First-principles data

## CsRbCl6 (space group P2/m)
r2SCAN+rVV10 results
occupation n_5p per Cs atom: 6.0
Cs 5p-band center vs. VBM (occupied states): -6.04 eV
occupation n_4p per Rb atom: 6.0
Rb 4p-band center vs. VBM (occupied states): -8.78 eV
occupation n_3p per Cl atom: 5.3
Cl 3p-band center vs. VBM (occupied states): -1.59 eV

## TmTiO3Cl (space group C2/m)
r²SCAN results
magnitude of e²qQ/h at the Cl site: 2.19 MHz
highest-frequency Cl NQR line: 1.10 MHz